{"compound": "Hf3TiO8", "space_group": "P-4m2", "method": "MACE-MPA-0+D3(BJ) (machine-learned potential)", "volume of the unit cell (12 atoms) [Å³]": 128.9}
{"compound": "PtAuBi2", "space_group": "P-3m1", "method": "r2SCAN meta-GGA", "volume of the unit cell (Z = 1) [Å³]": 98.15, "volume per atom [Å³]": 24.54}
{"compound": "Cr(SO4)2Br", "space_group": "C2/m, no. 12", "method": "r²SCAN+U+rVV10", "unit-cell volume [Å³]": 331.0, "number of formula units Z": 2, "volume per atom [Å³]": 13.79}
{"compound": "UV2", "space_group": "P6/mmm", "method": "HSE06 hybrid DFT", "cell volume [Å³]": 48.77, "number of atoms in the cell": 3}
{"compound": "Ce2ON2", "space_group": "P-3m1, no. 164", "method": "r2SCAN meta-GGA", "volume of the conventional unit cell [Å³]": 73.15, "number of formula units Z": 1}
{"compound": "La2Fe3ZnSb4", "space_group": "P-4m2, no. 115", "method": "MACE-MPA-0 (machine-learned potential)", "unit cell volume [Å³]": 214.9, "number of atoms in the cell": 10}
{"compound": "YScAu", "space_group": "I4mm, no. 107", "method": "SevenNet-l3i5 (machine-learned potential)", "unit-cell volume [Å³]": 145.4, "number of formula units Z": 2}
{"compound": "LaYbSb", "space_group": "I4/mmm, no. 139", "method": "r²SCAN+rVV10", "volume of the conventional unit cell (Z = 4) [Å³]": 370.7, "volume per atom [Å³]": 30.89}
{"compound": "Li2Zn3Al", "space_group": "R-3m, no. 166", "method": "PET-MAD-S 1.6 (machine-learned potential)", "unit cell volume (hexagonal axes) [Å³]": 283.8, "number of atoms in the cell": 18}
{"compound": "LiCu8", "space_group": "I4/mmm", "method": "SevenNet-l3i5 (machine-learned potential)", "cell volume V [Å³]": 213.5, "number of atoms in the cell": 18, "volume per atom [Å³]": 11.86}
{"compound": "Hg3SCl2", "space_group": "P-1, no. 2", "method": "r²SCAN+rVV10", "unit cell volume (Z = 2) [Å³]": 314.0}
{"compound": "FeNi2Pt6", "space_group": "P4_2/mnm, no. 136", "method": "r2SCAN meta-GGA", "cell volume [Å³]": 252.9, "number of formula units Z": 2}
{"compound": "Ni7Ga3", "space_group": "C2/m, no. 12", "method": "MACE-MPA-0 (machine-learned potential)", "unit cell volume [Å³]": 233.0, "number of formula units Z": 2}
{"compound": "ScReB2", "space_group": "Pnma, no. 62", "method": "r2SCAN meta-GGA", "cell volume (Z = 4) [Å³]": 183.0}
{"compound": "Zn3Pb3Se5Te", "space_group": "P3m1, no. 156", "method": "r2SCAN meta-GGA", "unit cell volume [Å³]": 367.7, "number of atoms in the cell": 12, "volume per atom [Å³]": 30.64}
{"compound": "C4H6S2", "space_group": "Fdd2, no. 43", "method": "r²SCAN+D3(BJ)", "unit cell volume (96 atoms) [Å³]": 1194}